| formula | space group | theory | result |
|---|---|---|---|
| monoclinic La3GeTe2 | C2/c, No. 15 | r2SCAN+rVV10 | Fermi-level density of states g(E_F) in the presence of SOC 0.36 per eV per atom |
| hexagonal Ti6NiGa2 | P-62m, No. 189 | r²SCAN | principal component of the electric field gradient at the nickel site 9.14 ×10²¹ V/m²; EFG asymmetry parameter η at the Ni site 0.00; magnitude of C_Q(Ni) 35.8 MHz; highest ν_NQR(Ni) 17.9 MHz; principal component of the electric field gradient at the gallium site 10.1 ×10²¹ V/m²; EFG asymmetry parameter η at the Ga site 0.04 |